First-principles data

* SrBiO3(10-1)/InGaSb2(100) [zincblende (110)] junction: r2SCAN+rVV10 with HSE06 band edges valence band step from InGaSb2 to SrBiO3 0.15 eV, conduction band step from InGaSb2 to SrBiO3 1.13 eV